DFT results

LuO₂ in P1̄ was studied in PET-OMAD-S (machine-learned potential), where its unit cell volume (9 atoms) equals 113.2 Å³ and its volume per atom equals 12.57 Å³.
Within PET-OMAD-S (machine-learned potential), GaAl2 in P-3m1 is found to have a unit cell volume (Z = 2) of 99.37 Å³.
SrMg₂Ti₂O₇ in Cm was studied in PBEsol, where its unit cell volume (Z = 4) equals 540.2 Å³ and its volume per atom equals 11.25 Å³.
Within r2SCAN, L21 YCu₂In is found to have a unit cell volume (16 atoms) of 287.0 Å³.